DFT results

compound  space group  theory  total DOS at the Fermi energy calculated with SOC [per eV per atom]  SOC-corrected cohesive energy [eV per atom]
Nb2PtZn3  P63/mmc  r²SCAN  0.60  4.08